orthorhombic Sc2S2Te (Immm) | r2SCAN | lowest optical-branch frequency at the BZ center (negative for an imaginary mode) 54.83 cm-1
tetragonal CoNiTa4 (I422), +1.5% uniaxial strain along [001], other dimensions held | PBEsol | lowest optical-branch frequency at the BZ center (negative for an imaginary mode) 67.69 cm-1
ZrVSb (I4/mmm) | r2SCAN | lowest optical-branch frequency at the BZ center (negative for an imaginary mode) 93.97 cm-1
hexagonal TaVCN (P-6m2) | PBEsol | lowest optical-branch frequency at the BZ center (negative for an imaginary mode) 211.9 cm-1 | ab-plane electron-phonon resistivity at 300 K 30.39 μΩ·cm | phonon-limited resistivity along the c axis at 300 K 12.02 μΩ·cm | electron-phonon mass enhancement parameter λ 0.690 | mean free path of electrons at 300 K 4.693 nm
Ba2LiO2Br (R-3m) | PBEsol | lowest optical-branch frequency at the BZ center (negative for an imaginary mode) 40.69 cm-1 | relative permittivity εr (electronic contribution, averaged over directions) 3.482 | mean long-wavelength refractive index 1.866 | birefringence n∥ − n⊥ relative to the optic axis -0.145
cubic Ni4AlCa (F-43m) | PET-OMat-S (machine-learned potential) | lowest optical-branch frequency at the BZ center (negative for an imaginary mode) 112.7 cm-1
B4PAs2Sb (Pmm2) | PET-MAD-S 1.6 (machine-learned potential) | lowest optical-branch frequency at the BZ center (negative for an imaginary mode) 136.8 cm-1 | average κL at 300 K 163.3 W/m·K | Tr(κL)/3 at 300 K with zero isotopic mass variance 180.8 W/m·K
cubic YBa2AsO6 (Fm-3m) | SOGGA | lowest optical-branch frequency at the BZ center (negative for an imaginary mode) 117.3 cm-1
trigonal ZnHgCdTe3 (P3m1) | Stillinger-Weber (force field) | lowest optical-branch frequency at the BZ center (negative for an imaginary mode) 38.72 cm-1
cubic HgV3 (Pm-3n) | PBEsol | lowest optical-branch frequency at the BZ center (negative for an imaginary mode) 69.56 cm-1
trigonal Ga2NbSn3N2 (P3m1) | SevenNet-0 (machine-learned potential) | lowest optical-branch frequency at the BZ center (negative for an imaginary mode) -30.99 cm-1
RbNaZrF6 (P312) | r2SCAN | lowest optical-branch frequency at the BZ center (negative for an imaginary mode) 60.02 cm-1 | relative permittivity εr (electronic contribution, averaged over directions) 1.867 | mean long-wavelength refractive index 1.367 | birefringence n∥ − n⊥ relative to the optic axis -0.014